Mn2NiIr9 (P4/mmm)
functional: r²SCAN
ωp: 4.40 eV
rms band velocity at the Fermi level: 3.30 ×10⁵ m/s
electrical resistivity times electron MFP: 9.63 ×10⁻¹⁶ Ω m²
minimum plasma frequency: 3.17 eV
max. plasma freq.: 4.89 eV
resistivity × MFP along the best axis: 7.82 ×10⁻¹⁶ Ω m²

As2CuGa3Te2 (P-4m2), (110)-plane biaxial strain: +0.5%
functional: HSE
theoretical energy gap: 0.90 eV

α-F4Mn
functional: HSE
theoretical energy gap: 4.18 eV

Ga3AlP4 (P-43m)
functional: HSE
ε∞: 8.47
refractive index n: 2.91
optical birefringence: 0.000
reflectance in the transparent region below the gap: 0.239
αel: 27.7 Å³ per formula unit

CaCuSb (P6_3/mmc)
functional: r²SCAN
number of 3d electrons per copper atom in filled states: 9.8
centroid of the occupied Cu 3d PDOS (EF = 0): -3.60 eV
number of 5s electrons per antimony atom in filled states: 1.7
centroid of the occupied Sb 5s PDOS (EF = 0): -10.35 eV
number of 5p electrons per antimony atom in filled states: 4.7
centroid of the occupied Sb 5p PDOS (EF = 0): -3.33 eV

Cr7Tc (R-3m)
functional: r²SCAN
theoretical energy gap: 0.00 eV

Ba3Fe2O5Te (P4/mmm)
functional: r²SCAN
E above hull: 34 meV per atom
cohesive energy Ec: 5.17 eV atom⁻¹
calculated density: 6.17 g/cm^3
formation enthalpy with spin-orbit coupling: -2.270 eV atom⁻¹

CsCl-type AlNi
functional: r²SCAN
elastic tensor component C11: 234 GPa
elastic tensor component C12: 150 GPa
elastic tensor component C44: 134 GPa
experiment: C11 212 GPa, C12 135.4 GPa (single crystal), C44 112 GPa (B2, single crystal, 298 K)